DFT results

Compound & Space group & Theory & Result \\
\hline
In3ZnCa4 & P4/mmm, no. 123 & DFT (r2SCAN) & total spin moment 0.00 μB per formula unit \\
palladium(IV) oxide & P-3m1, no. 164 & DFT (r2SCAN) & total magnetic moment per formula unit 0.00 μB \\
Ti3ScSb4 & P-3m1, no. 164 & r2SCAN+rVV10 & net magnetic moment 0.00 μB per formula unit \\
Au2BaSiSe4 & I222, no. 23 & r2SCAN+rVV10 & magnetic moment per formula unit 0.00 μB \\
L10 FeNi & - & DFT (LDA) & total magnetic moment per formula unit 2.88 μB \\
Cu2Ru2O5 & P1 & DFT (r2SCAN) & total magnetic moment 0.10 μB/formula unit \\
BiCdBaAs & I4/mmm, no. 139 & DFT (r2SCAN) & magnetic moment 0.00 μB/formula unit \\
CF5Cl & R3m, no. 160 & r2SCAN+rVV10 & total magnetic moment 0.00 μB per formula unit \\